DFT results

hexagonal strontium silver gold arsenide (Sr2AgAuAs2) (#187)
functional: r2SCAN+rVV10
shear modulus G: 37.4 GPa
Young's modulus (Y): 93.6 GPa
ν: 0.25
density: 7.15 g/cm³
hydrostatic bulk modulus: 58.1 GPa
universal anisotropy: 0.39

Sc3Ir (Pnma)
functional: r2SCAN
shear modulus G: 32.4 GPa
Young's modulus (Y): 86.2 GPa
ν: 0.33
density: 6.35 g/cm³
hydrostatic bulk modulus: 84.7 GPa
universal anisotropy: 0.25